Calculated properties

Ti5Co4Ag (space group P4/mmm); r2SCAN meta-GGA; fractional change in magnetic moment per fractional change in volume: 1.61; bulk modulus −V(∂P/∂V): 146 GPa
Cu3Mn3O8 (space group R-3m); r²SCAN+U; fractional change in magnetic moment per fractional change in volume: 0.86; bulk modulus −V(∂P/∂V): 172 GPa